r2SCAN+rVV10 run on RuAl(100)/Ca₄As₂O(001) finished: closest atomic contact across the interface = 2.50 Å, interface dipole = 1.56 eV
r2SCAN+rVV10 run on IrGe₄(0001)/HfS₂(0001) finished: closest atomic contact across the interface = 2.39 Å, interface dipole = -0.49 eV
r2SCAN+rVV10 run on Pm-3m BaMoO3(110) on Cc BiScO3(010) finished: closest atomic contact across the interface = 1.99 Å
r2SCAN+rVV10 run on PaIr₃(100)/monoclinic Al₂O₃(100) finished: closest atomic contact across the interface = 2.42 Å, interface dipole = 1.39 eV
r2SCAN+rVV10 run on Ni₂B(110)/Ba₂OTe(001) finished: closest atomic contact across the interface = 2.64 Å, interface dipole = 2.62 eV
r2SCAN+rVV10 run on Fd-3m Si(111) on F-43m BAs(110) finished: closest atomic contact across the interface = 2.05 Å